At the LDA level, ScNaCs2F6 (No. 225) shows a cell volume V of 633.3 Å³, a number of atoms in the cell of 40 and a volume per atom of 15.83 Å³.